DFT results

compound & symmetry & method & vibrational free energy (50 K) [meV/atom] & vibrational free energy (100 K) [meV/atom] & vibrational free energy (200 K) [meV/atom] & vibrational free energy (298 K) [meV/atom] & vibrational free energy (600 K) [meV/atom] & vibrational free energy (1000 K) [meV/atom] \\
\hline
Ga3AlN4 & P-43m & r2SCAN & 83 & 83 & 77 & 65 & -3 & -147 \\
Sr3WO6 & P21/c & r2SCAN & 56 & 53 & 40 & 19 & -84 & -278 \\
Hg3AsSe4Br & P63mc & r2SCAN+rVV10 & 19 & 10 & -22 & -65 & -242 & -536 \\
wurtzite ZnSe & P63mc & r2SCAN & 28 & 23 & 2 & -30 & -173 & -421 \\